MS-PBEl gives ZrSnO4 (zirconium tin oxide) (space group I41/a) (remark: doubtful: the cell and its end members may not have kept one structure) an alloy formation enthalpy from the P42/nmc parent compounds ZrO2 and SnO2 of -12.46 meV atom⁻¹.